Simulation summary

AlGaSnI6 (aluminum gallium tin iodide) (space group R3, No. 146), +0.5% uniaxial strain along [1-100] / r2SCAN+D3(BJ) / calculated direct band gap 2.509 eV